First-principles data

We ran r²SCAN+rVV10 on Ag2TeSeS2 (#9) and found that its distance to the next valence band is 0.02 eV.
We ran r²SCAN+rVV10 on the barium cadmium sulfide Ba2CdS3 (#62) (T/K = 300) and found that its median free path (heat carriers) is 30 nm, its median speed (heat carriers) is 2.1 km/s and its median lifetime (heat carriers) is 14 ps.
We ran DFT-r2SCAN on the Y-Fe-Ni compound Y3FeNi (#12) and found that its density is 5.39 g/cm³, its cohesive energy is 4.39 eV/atom and its states at Fermi level is 0.708 per eV per atom.
We ran vdW-DF2 on In4Al3P6Sb (#160) and found that its volume is 27 Å³ per atom.
When a (015) slab of Nb-Mo compound NbMo3 (#71) is calculated with DFT-r2SCAN, the work function is 4.0 eV.
When bismuth thiophosphate (#73) is calculated with DFT-HSE06, the computed least direct gap is 2.29 eV, the computed band gap with spin-orbit coupling is 1.87 eV and the computed least direct gap with spin-orbit coupling is 1.87 eV.
We ran r²SCAN+rVV10 on As2S3O12 (#14) and found that its energy above hull is 0.0 meV/atom, its cohesive energy is 4.20 eV/atom and its density is 3.14 g/cm³.
When YTe2Se (#63) is calculated with r²SCAN+rVV10 (remark: metallic, and in good metals electrons carry most of the heat), the electronic thermal conductivity by Wiedemann Franz at 300 K (r2SCAN) is 38 W/(m K), the bulk over shear modulus is 1.86, the longitudinal sound speed is 3.68 km/s, the transverse sound speed is 2.06 km/s, the mean sound speed is 2.29 km/s, the Debye temperature is 225 K and the minimum lattice thermal conductivity is 0.47 W/(m K).
When Rb3Sn2I5Br2 (#139) is calculated with r²SCAN+rVV10, the formation energy is -1.2 eV per atom.
When the Sc-Zr-Zn compound ScZr4Zn (#123) is calculated with DFT-r2SCAN, the states at the Fermi level per eV per atom of its element (Sc 3d) is 0.96, the states at the Fermi level per eV per atom of its element (Zr 4d) is 0.98 and the states at the Fermi level per eV per atom of its element (Zn 3d) is 0.014.
When WMnNiAl (F-43m) is calculated with rev-vdW-DF2, the density of states within about 0.2 eV of the Fermi level is 1.164 states/eV per atom and the mean Fermi velocity is 2.496 10⁵ m/s.
When valence-band holes in barium hafnium sulfide Ba3Hf2S7 (#139) is calculated with r²SCAN+SOC (remark: The undoped crystal's own electrons and holes change the coefficient by 10 μV/K or more up to 10¹⁸ per cm³ at 900 K, and the second set's often at heavier doping and lower temperature too. Those values hang on the gap, and on giving electrons and holes the same relaxation time. r2SCAN usually makes a gap too narrow. HSE06 gives these bands a gap of 1.49 eV), the highest power factor over relaxation time (with a coefficient of at least 100 microvolt per K, 300 K) is 8.9 ×10¹⁰ W/(m K² s).
We ran LAK on the barium bismuth indium sulfide Ba2BiInS5 (#36) and found that its formation energy is -1.5 eV per atom.
We ran r²SCAN+rVV10 on SnGe2S6 (C2/c) and found that its distance to the next valence band is 0.03 eV.
We ran r²SCAN+rVV10 on Pm-3m YZn(110) on P21/m ZrTe3(001) and found that its work of separation is 1.61 J/m², its shortest distance across is 3.05 Å and its contact potential is -1.27 eV.
We ran DFT-r2SCAN on the La-Ni compound La7Ni3 (#186) and found that its mean on site force constant (La) is 49 N/m and its mean on site force constant (Ni) is 35 N/m.